Simulation summary

| Compound | Space group | Case | Functional | Calculated HOMO-LUMO gap [eV] |
|---|---|---|---|---|
| HfSiC<sub>2</sub> | No. 186 | neutral Si antisite on the C site (SiC) (next to 3 Hf and 1 Si), 32-site supercell | GGA-PBEsol | 0.000 |
| Ti3O | P-31c | Cl substituting for O (site 1 of 2), 1 in 12 | PBE+U | 0.000 |
| InGa<sub>4</sub>Sb<sub>5</sub> | No. 8 | substitutional Zn impurity at the Ga site (ZnGa) (site 1 of 4), dopant: Zn, 8.33% | GGA-PBEsol | 0.000 |
| GeSi<sub>9</sub> | No. 8 | substitutional In impurity at the Si site (InSi) (site 3 of 9), 1 out of 27 | TPSS | 0.000 |